Computed values

formula & symmetry & case & method & remark & result \\
\hline
Cs6H3Br2Cl & C2/m & - & r2SCAN+rVV10 shifted to the HSE06 gap & - & long-wavelength index of refraction 1.65; ion-clamped dielectric constant 2.71; index of refraction at 589 nm 1.68; birefringence in the long-wavelength limit 0.008; Δn at 589 nm 0.010; Abbe value 27 \\
Tl$_4$H$_2$SeSBr$_2$ & No. 6 & - & DFT-PBEsol & - & E$_{form}$ -0.47 eV atom⁻¹ \\
Mg$_3$SiO$_4$F$_2$ norbergite & - & - & DFT-r2SCAN & - & root mean square displacement (RMSD) of O along the crystallographic a axis at 298 K 0.075 Å; RMS atomic displacement (O, b axis, 298 K) 0.074 Å; root-mean-square displacement of oxygen along the c axis at 298 K 0.068 Å; root mean square displacement (RMSD) of F along the crystallographic a axis at 298 K 0.081 Å; RMS atomic displacement (F, b axis, 298 K) 0.089 Å; root-mean-square displacement of fluorine along the c axis at 298 K 0.087 Å \\
CsRbAgSb & Ama2 & +3% biaxial strain in the (001) plane & DFT-PBEsol & without LO-TO splitting & ω$_{max}$(Γ) 183 cm-1 \\
NiZrHf$_2$ & No. 123 & substitutional gold on the nickel site, 1 in 8 & DFT-PBEsol & - & substitutional energy 0.00 eV \\
VHfSc$_2$O$_6$ & No. 146 & - & DFT-HSE06 & - & maximum magnitude of the atomic-sphere moment μ(V) 2.23 μB \\
SnBa$_2$CsS$_4$Cl & No. 14 & - & r2SCAN+rVV10 & - & average QTAIM charge of Cs 0.81 e; average QTAIM charge of Ba 1.54 e; average QTAIM charge of Sn 1.56 e; average QTAIM charge of S -1.15 e; average QTAIM charge of Cl -0.84 e \\
La$_2$S$_2$Te & No. 71 & - & DFT-PBEsol & without LO-TO splitting & ω$_{max}$(Γ) 264 cm-1 \\
CaTi2O4-type magnesium chromite & - & - & PBE+U & - & isotropic modulus of rigidity 87.7 GPa; isotropic Young's modulus 226 GPa; ν (polycrystalline) 0.288; single-crystal elastic constant C11 354 GPa; single-crystal elastic constant C12 93.2 GPa; single-crystal elastic constant C13 61.9 GPa \\
AmAl$_2$Se$_4$ & No. 66 & - & r2SCAN+rVV10 & - & E$_{form}$ -1.34 eV atom⁻¹ \\
SnIn$_2$ZnSb$_4$ & No. 121 & - & Boltzmann equation in r2SCAN+rVV10 & - & anisotropy factor κ$_{lat}$(max)/κ$_{lat}$(min) at room temperature from the BTE with the r2SCAN meta-GGA 1.05; lowest principal lattice thermal conductivity at room temperature from the phonon Boltzmann equation with r2SCAN force constants 10.70 W/m-K; r2SCAN+vdW average phonon linewidth-to-frequency ratio at room temperature 0.9 %; average lattice thermal conductivity at room temperature from the Boltzmann transport equation with r2SCAN 11.03 W/m-K \\
NdOsSi3 & I4mm & - & DFT-r2SCAN & metallic, and in good metals electrons carry most of the heat & B/G ratio 1.88; P-wave velocity V$_P$ 5.33 km/s; shear sound velocity 2.97 km/s; average sound speed v$_{avg}$ 3.31 km/s; θ$_{Debye}$ 377 K; κ$_L$,min 0.92 W/m-K \\
Dion–Jacobson phase Nb$_3$Sr$_2$CsO$_{10}$ & - & - & r2SCAN+D3(BJ)-ATM & - & softest optical mode frequency at q = 0 (negative if unstable) -29.01 cm-1; average ε$_∞$ 4.289; long-wavelength refractive index n$_∞$ averaged over polarisation directions 2.071; extraordinary minus ordinary refractive index -0.133 \\
CH4MoN2O4 & P2/c & - & r2SCAN+rVV10 shifted to the HSE06 gap & - & long-wavelength index of refraction 1.89; ion-clamped dielectric constant 3.57; index of refraction at 589 nm 1.94; birefringence in the long-wavelength limit 0.086; Δn at 589 nm 0.091; Abbe value 26 \\
Pm-3n V3Sb(100) on P42/mnm MgF2(110) & - & - & r2SCAN+rVV10 & this method failed a lab check: work of separation & work of separation W$_{sep}$ 0.60 J/m² \\
Co$_6$MoTi & No. 187 & - & DFT-r2SCAN & - & a-axis length 5.038 Å; lattice constant c 4.055 Å; density ρ 9.265 g/cc; mean NN distance 2.442 Å; shortest Mo–neighbor distance in the first coordination shell 2.520 Å; longest Mo–X distance (X = first-shell neighbor) 2.525 Å \\
AlRuSc$_4$ & No. 216 & - & DFT-r2SCAN & - & V/N 20.7 Å³ per atom \\
PtAu14Sn & Amm2 & - & DFT-r2SCAN & - & worst-axis resistivity scaling figure of merit ρ$_0$ × λ 15.3 ×10⁻¹⁶ Ω m² \\
MoK$_2$I$_4$Cl$_2$ & No. 12 & - & r2SCAN+U+rVV10 & - & valence-band effective DOS at room temperature 2.4e+19 cm⁻³; energy separation to the next valence band of the same spin 0.29 eV; E$_{VBM}$ − E$_{VBM}$(opposite spin) 0.05 eV \\
magnesium germanium arsenide & No. 122 & substitutional lithium on the magnesium site, in the growth that favours it most & r2SCAN with HSE06 band edges & - & formation energy ΔE$_f$ with the Fermi level at the center of the bandgap 0.51 eV \\
In$_2$ZnCa$_4$ & No. 166 & - & DFT-r2SCAN & - & Zn 3d electron count per atom (filled states) 10; occupied Zn 3d band center relative to the Fermi level -7.09 eV; In 5s electron count per atom (filled states) 1.6; occupied In 5s band center relative to the Fermi level -5.20 eV; In 5p electron count per atom (filled states) 3.6; occupied In 5p band center relative to the Fermi level -0.96 eV \\
Cu$_2$YMg & No. 123 & on the lattice of MgScCu2 & DFT (LDA) & - & density of states N(E) averaged over approximately E$_F$ ± 0.2 eV 0.528 states/eV per atom; average v$_F$ 5.683 10⁵ m/s \\
Zn$_5$Co$_4$ & No. 139 & - & DFT-r2SCAN & - & nearest-neighbour spacing d(Co–Co) 2.50 Å; nearest-neighbour spacing d(Zn–Zn) 2.54 Å; shortest Co–Zn distance 2.55 Å \\
ScZnCuTe$_3$ & No. 12 & - & DFT-r2SCAN & - & rigidity modulus 21 GPa; Young's modulus E 53 GPa \\